Calculated properties

crystal & space group & system & theory & Curie temperature by the fit to orders in HSE06 [K] \\
\hline
AgCo(SeO₃)₂ & P2₁/c, no. 14 & transition: Curie & HSE06 fit to orders, Monte Carlo & 84 \\